DFT-HSE06 predicts that monoclinic AgCuMgZn$_{6}$ [Cm, no. 8] (remark: doubtful: it includes the strain energy of another functional's geometry) has a ΔE$_{f}$ of 0.0 eV/atom.
DFT-HSE06 predicts that cubic InRh$_{2}$Ti [Fm$\bar{3}$m, no. 225] has a lowest optical-branch frequency at the BZ center (negative for an imaginary mode) of 145.3 1/cm.
r2SCAN+rVV10 gives orthorhombic Cl$_{4}$NaNp [Imma, no. 74] an energy above the ground-state hull of 122 meV atom⁻¹, a cohesive energy of 4.17 eV/atom, a theoretical density of 3.63 g/cc and a formation enthalpy with spin-orbit coupling of -2.242 eV/atom.
DFT-r2SCAN predicts that orthorhombic CsIrO$_{6}$W [Imma, no. 74] has a 2p-projected electron count per O site in the occupied bands of 4.9 and an O 2p-band center vs. E$_{F}$ (occupied states) of -4.09 eV.
DFT-r2SCAN gives Ni2RhSn4 [R-3m] a ρλ product along the least favorable axis of 23.4 ×10⁻¹⁶ Ω m².
DFT-r2SCAN predicts that HoMoO4F [P21/c] has a C$_{11}$ of 155 GPa, a C$_{12}$ of 69.7 GPa, a C$_{13}$ of 65.3 GPa, a C$_{22}$ of 151 GPa, a C$_{23}$ of 62.1 GPa and a C$_{33}$ of 164 GPa.
DFT-r2SCAN gives tetragonal La$_{2}$Ni$_{3}$PdSi$_{4}$ [P$\bar{4}$m2, no. 115] an incompressibility of 129 GPa.
DFT-r2SCAN predicts that monoclinic Al$_{9}$Cu$_{3}$Y$_{2}$ [C2/c, no. 15] has a 4d-projected electron count per Y site in the occupied bands of 2.6, an Y 4d-band center vs. E$_{F}$ (occupied states) of -2.53 eV, a 3d-projected electron count per Cu site in the occupied bands of 9.7, a Cu 3d-band center vs. E$_{F}$ (occupied states) of -4.46 eV, a 3p-projected electron count per Al site in the occupied bands of 2.2 and an Al 3p-band center vs. E$_{F}$ (occupied states) of -4.12 eV.